Computed values

monoclinic C2H7AgN6O [P21/c, #14] was studied in r2SCAN+rVV10, where its m_e* (DOS) equals 4.3 m₀, its conduction band effective density of states N_c at 300 K equals 2.2e+20 cm^-3, its energy difference between the first and second conduction bands equals 0.00 eV, its hole effective mass equals 1.6 m₀, its hole DOS mass m_dh equals 3.0 m₀ and its valence-band effective DOS at 300 K equals 1.3e+20 cm^-3.
Within r2SCAN, rhombohedral Mn2Pd4InSn [R-3m, #166] is found to have an electronic density of states N(E_F) with SO coupling of 0.37 per eV per atom.
A substitutional zinc impurity at the gallium site in tetragonal CuMg2GaSe4 [I-42m, #121] was studied in r2SCAN with HSE06 band edges (remark: further charges may be stable), where its zero-phonon line for electron capture in charge state 0 equals 1.68 eV, its relaxation energy for electron capture in charge state 0 equals 0.12 eV, its free-to-bound emission peak (radiative electron capture, initial q = 0) equals 1.56 eV and its emission linewidth at 300 K for electron capture by the 0 charge state equals 0.19 eV.
Within r2SCAN, the Pt2Si/Ga2AsSb(110) contact is found to have a γ_int of 0.50 J m⁻².
A substitutional tin impurity at the indium site in rhombohedral BiInSe3 [R3m, #160] (in the growth that favours it most) was studied in r2SCAN+rVV10 with HSE06 band edges, where its E_f(q = +1, E_F = E_VBM) equals -0.41 eV, its E_f(q = 0, E_F = E_VBM) equals 0.36 eV and its E_f(q = -1, E_F = E_VBM) equals 1.17 eV.
Within HSE06, the (110) surface of Hf3O3N2 [Cmcm] (ending in 2 N over O, from the bulk band edges) is found to have a surface IP of 6.32 eV.
Within HSE06, triclinic Cu4B4TeSe7 [P1, #1] is found to have an E_form of -0.19 eV per atom.
Within r2SCAN, La9ScSn2 [P4/mmm] (remark: metallic, and in good metals electrons carry most of the heat) is found to have a ratio of bulk modulus to shear modulus of 1.67, a longitudinal wave velocity of 3.14 km s⁻¹, a shear wave velocity of 1.81 km s⁻¹, a mean sound velocity v_m of 2.01 km s⁻¹, a Debye temperature of 186 K and a theoretical minimum κ_L of 0.37 W m-1 K-1.
Within HSE06, La vacancy in β-La2WO6 [P212121] (site 4a at 0.24 0.05 0.17) (remark: further charges may be stable) is found to have a transition level (0/-3) above E_v of 1.70 eV and a transition level (0/-3) below E_c of 3.05 eV.
A substitutional europium impurity at the zinc site in calcite-type zinc carbonate was studied in r2SCAN with HSE06 band edges, where its emission FWHM at 300 K for hole capture in charge state 0 equals 0.59 eV.
orthorhombic Ca2In3Sn3 [Pmmm, #47] was studied in r2SCAN, where its volume per atom equals 26.2 A^3/atom.
Within r2SCAN, orthorhombic Ru6Ga5Ge [Cmmm, #65] is found to have an optical dielectric constant (real part, 633 nm) of 2.9 and an imaginary part of the relative permittivity at 633 nm of 5.1.
tetragonal LaScPt2Al [I-4m2, #119] was studied in r2SCAN, where its lightness in the CIE L*a*b* color space equals 76, its color coordinate a* equals -3, its b* coordinate in CIELAB colour space equals 17 and its metric chroma C*_ab equals 17.
Within r2SCAN+rVV10 with HSE06 band edges, a substitutional lanthanum impurity at the barium site in trigonal BaCu2GeSe4 [P3121, #152] (in the growth that favours it most) is found to have a ΔH_f (E_F = E_VBM + E_g/2) of 0.59 eV.
Ca2Rh5SiB2 [P4/mbm] was studied in r2SCAN, where its interband part of Im ε(ω) at a photon energy of 3 eV equals 11 and its interband part of Im ε(ω) at a photon energy of 5 eV equals 7.8.
Within r2SCAN+U shifted to the HSE06 gap, CaMg6NiO8 [P4/mmm] is found to have a n_∞ of 1.77, an optical permittivity ε_opt of 3.14, a refractive index at a wavelength of 589 nm of 1.79, a static electronic birefringence of 0.024, a birefringence at a wavelength of 589 nm of 0.028 and an Abbe number (ν_d) of 48.
the rhombohedral InIrSe3(0001) surface [R-3, #148] (3 Se termination above Ir) was studied in r2SCAN+rVV10, where its work function φ equals 5.92 eV.
Within r2SCAN, tetragonal CaY3Co8P8 [P4/mmm, #123] is found to have a first-neighbor distance r(Co–P) of 2.21 Å, a first-neighbor distance r(Y–P) of 2.97 Å and a first-neighbor distance r(Ca–P) of 2.98 Å.
Within r2SCAN + spin-orbit coupling, electrons in CuInSiTe4 [I-4] (remark: The undoped crystal's own electrons and holes change the coefficient by 10 μV/K or more up to 10¹⁸ per cm³ at 900 K, and the second set's often at heavier doping and lower temperature too. Those values hang on the gap, and on giving electrons and holes the same relaxation time. r2SCAN usually makes a gap too narrow. HSE06 gives these bands a gap of 1.51 eV) is found to have a Seebeck coefficient S at T = 600 K and doping concentration 1e+18 cm⁻³ of -630 μV/K, a Seebeck coefficient S at T = 600 K and doping concentration 1e+19 cm⁻³ of -433 μV/K, a Seebeck coefficient S at T = 600 K and doping concentration 1e+20 cm⁻³ of -243 μV/K and a Seebeck coefficient S at T = 600 K and doping concentration 1e+21 cm⁻³ of -98 μV/K.
Within HSE06, a substitutional lithium impurity at the magnesium site adjacent to a substitutional lithium impurity at the magnesium site in cubic magnesium oxide (MgO) [Fm-3m, #225] is found to have an acceptor level (0/-1) above E_v of 0.60 eV, an acceptor level (0/-1) below E_c of 5.95 eV, a double acceptor level (-1/-2) above E_v of 1.03 eV and a double acceptor level (-1/-2) below E_c of 5.51 eV.
Within r2SCAN, hexagonal ScCuSi [P-62m, #189] is found to have a second-highest principal plasma energy divided by the highest of 0.64, a flat-surface solar absorptance of 49 %, a luminous transmittance in daylight (10 nm film) of 25 %, a −ε′/ε″ (633 nm) of 0.00, a reflectance at 633 nm of 49 % and a polarised reflectance contrast ΔR at 633 nm of 0 points.
orthorhombic YAuTe2 [Amm2, #38] was studied in r2SCAN+rVV10, where its mean atoms-in-molecules (AIM) basin volume for Y equals 15.9 Å3, its mean atoms-in-molecules (AIM) basin volume for Au equals 24.1 Å3 and its mean atoms-in-molecules (AIM) basin volume for Te equals 33.9 Å3.
monoclinic NbSe2Br2 [C2/m, #12] was studied in r2SCAN + spin-orbit coupling (remark: The undoped crystal's own electrons and holes change the coefficient by 10 μV/K or more up to 10¹⁹ per cm³ at 900 K, and the second set's often at heavier doping and lower temperature too. Those values, of which some even have their sign reversed, hang on the gap, and on giving electrons and holes the same relaxation time. r2SCAN usually makes a gap too narrow. HSE06 gives these bands a gap of 1.73 eV), where its Seebeck coefficient S (undoped, DOS scattering, 600 K) equals -370 μV/K and its Seebeck coefficient S (undoped, DOS scattering, 900 K) equals -385 μV/K.
Within r2SCANh, Pd2TiO6 [P2/m] is found to have a volume per atom of 10.4 A^3/atom.
tetragonal Zr3Ag4Zn2 [I4/mmm, #139] was studied in Meep, on r2SCAN, where its wire-grid polarizer extinction ratio at 365 nm equals 24.2 dB and its optical transmission through the wire-grid polarizer (WGP) at 365 nm equals 65 %.
Within HSE06 + spin-orbit coupling, monoclinic K3BaCu7S6 [C2/m, #12] is found to have a largest principal value of the undoped σ/τ tensor at 600 K of 0.00024 ×10¹⁸ per Ω m s, a largest principal value of the undoped σ/τ tensor at 900 K of 0.015 ×10¹⁸ per Ω m s, a σ/τ (no doping, second principal direction, T = 600 K) of 0.00023 ×10¹⁸ per Ω m s, a σ/τ (no doping, second principal direction, T = 900 K) of 0.015 ×10¹⁸ per Ω m s, a smallest principal value of intrinsic σ/τ at 600 K of 1.4e-05 ×10¹⁸ per Ω m s and a smallest principal value of intrinsic σ/τ at 900 K of 0.00084 ×10¹⁸ per Ω m s.
orthorhombic BaMg6Zn6 [Immm, #71] was studied in r2SCAN, where its ρλ product along the least favorable axis equals 23.4 ×10⁻¹⁶ Ω m².
monoclinic NaBiIn2Cl6 [P21/c, #14] was studied in r2SCAN+rVV10, where its energy above the convex hull equals 91 meV per atom, its cohesive energy equals 3.00 eV per atom, its calculated density equals 3.95 g cm⁻³ and its formation energy with SOC equals -1.272 eV per atom.
trigonal Rb2CeAs2O6 [P-3m1, #164] was studied in r2SCAN, where its E_form equals -2.18 eV per atom.
Within r2SCAN shifted to the HSE06 gap + spin-orbit coupling, monoclinic RaPbI4 [C2/m, #12] is found to have a lowest photon energy with direct absorption coefficient α_dir ≥ 1 μm⁻¹ of 2.89 eV, a calculated E_onset − E_g of 0.16 eV, a lowest photon energy with direct absorption coefficient α_dir ≥ 10 μm⁻¹ of 3.20 eV, an α at 589 nm (direct transitions only) of 0.00 per μm and a maximum theoretical PV efficiency for a 0.5-micrometer-thick absorber (direct absorption only) of 5.5 %.
Within r2SCAN, monoclinic barium tellurate (BaTeO4) [P21/c, #14] is found to have a specific heat capacity at constant volume c_V (T = 298 K) of 0.348 J/(g K).
Within r2SCAN, tetragonal AcTcPO [P4/nmm, #129] is found to have a volume-normalized absorption cross section of a small nanosphere in water (400–700 nm) of 13 μm²/μm³ and a volume-normalized absorption cross section of a small nanosphere in water (700–1350 nm) of 9.7 μm²/μm³.